HfScIr2 (P4_2/mmc) by HSE06 => unit cell volume 273.3 Å³, number of formula units Z 4